Formula	Symmetry	Method	Result
BeSiP$_{2}$	R3m, no. 160	PBEsol	volume of the unit cell (hexagonal axes, 12 atoms) 197.5 Å³
half-Heusler PdMgSb	-	PBEsol	volume of the unit cell (12 atoms) 246.2 Å³; volume per atom 20.52 Å³
Ga$_{4}$InAu$_{3}$Ca$_{2}$	P$\bar{4}$m2, no. 115	PBEsol	volume of the unit cell 203.9 Å³; number of formula units Z 1
Sc$_{6}$GeTe$_{5}$	C2/m, no. 12	HSE06	volume of the unit cell 590.3 Å³; number of atoms in the cell 24; volume per atom 24.59 Å³
GaAu$_{2}$BaGe	I$\bar{4}$m2, no. 119	PBEsol+D3(BJ)	volume of the unit cell (Z = 2) 217.6 Å³
TiHfSrBaO$_{6}$	F$\bar{4}$3m, no. 216	SevenNet-l3i5 (machine-learned potential)	volume of the unit cell 543.3 Å³; number of formula units Z 4
Al$_{3}$Ag$_{2}$PtLu$_{3}$	P$\bar{6}$2m, no. 189	r2SCAN	volume of the unit cell 178.1 Å³; number of atoms in the cell 9; volume per atom 19.79 Å³
Ru$_{5}$Ta	P$\bar{6}$2m, no. 189	r2SCAN	volume of the unit cell (Z = 1) 85.14 Å³; volume per atom 14.19 Å³